Within PBE0, EuF3 in Pnma is found to have a volume of the unit cell (16 atoms) of 205.3 Å³. Within r2SCAN+rVV10, Ta2NaLiO6 in Amm2, no. 38 is found to have a volume of the unit cell of 245.0 Å³, a number of atoms in the cell of 20 and a volume per atom of 12.25 Å³. Within PBEsol, AgHg2F3 in P-3m1, no. 164 is found to have a conventional cell volume of 89.52 Å³ and a number of atoms in the cell of 6. Within PBEsol, Li2HfO3 in Cmmm is found to have a cell volume V (12 atoms) of 126.1 Å³. Within PBE, Co6ZrSiGe5 in P6mm is found to have a unit cell volume (Z = 1) of 170.7 Å³ and a volume per atom of 13.13 Å³. wurtzite mercury selenide was studied in r2SCAN, where its volume of the unit cell equals 118.3 Å³ and its number of atoms in the cell equals 4. Within r2SCAN, cobalt(III) bromide in Cmc21, no. 36 is found to have a unit-cell volume of 519.7 Å³, a number of atoms in the cell of 16 and a volume per atom of 32.48 Å³. GeSiO4 in P21, no. 4 was studied in PET-OMat-S (machine-learned potential), where its conventional cell volume (12 atoms) equals 185.3 Å³. Within PET-OMAD-S (machine-learned potential), Ge5CdSe4Te2 in Pmm2, no. 25 is found to have a volume of the unit cell (12 atoms) of 278.9 Å³ and a volume per atom of 23.24 Å³. CZTS in I-42m, no. 121 was studied in r2SCAN+SOC, where its cell volume V (Z = 2) equals 316.9 Å³. Within PBE+D3(BJ), In3Se2S in Cm, no. 8 is found to have a unit cell volume of 679.1 Å³ and a number of atoms in the cell of 24. Within MACE-MPA-0 (machine-learned potential), W3HfC4 in C2/m, no. 12 is found to have a unit cell volume (16 atoms) of 174.0 Å³. Within PBEsol, Ni2Co3Gd in Cmmm, no. 65 (remark: not the ground state) is found to have a cell volume V (12 atoms) of 158.6 Å³ and a volume per atom of 13.22 Å³. Within r2SCAN, TcLi4O5 in I4/m, no. 87 is found to have a conventional cell volume (20 atoms) of 169.6 Å³. Within PBEsol, CuRu4 in Immm, no. 71 is found to have a unit cell volume (Z = 2) of 130.5 Å³. TiAgCu4 in F-43m was studied in WC, where its volume of the unit cell equals 314.6 Å³, its number of formula units Z equals 4 and its volume per atom equals 13.11 Å³.